DFT results

| formula | symmetry | case | method | remark | result |
|---|---|---|---|---|---|
| Sr$_{3}$VN$_{3}$ | Cmcm, No. 63 | - | PBEsol | doubtful | hole mass (harmonic mean over directions) 1.975 m_e |
| Sr$_{4}$Ru$_{2}$O$_{9}$ | P321, No. 150 | - | r2SCAN | without LO-TO splitting | top optical phonon 763 cm-1 |
| La$_{2}$Pd$_{6}$Sb$_{3}$ | P-62m, No. 189 | - | r2SCAN | - | unscreened plasma energy of free electrons 2.55 eV; lowest plasmon 12.24 eV; plasmonic quality −ε1/ε2 at 633 nm 0.05; sunlight absorbed by an opaque piece 45 %; daylight through a 10 nm film 28 %; width of hyperbolic range 0.00 eV |
| rhombohedral LaAlO3 | R-3c | +1% uniaxial strain along [11-20] | r2SCAN | without LO-TO splitting | top optical phonon 764 cm-1 |